formula	space group	theory	bare conduction-electron plasma energy E_p [eV]	minimum unscreened plasma energy over polarizations [eV]	lowest-energy plasmon [eV]	Q_LSP (−ε′/ε″) at 633 nm	solar absorptivity of the opaque material [%]	luminous transmittance of a 10 nm thick film [%]
Ba1 Ga6 Ni1	P4/mmm	DFT (r2SCAN)	5.06	3.35	12.77	0.03	38	24
La3Ag8Al3	C2/m	DFT (r2SCAN)	3.29	2.63	10.85	0.38	37	29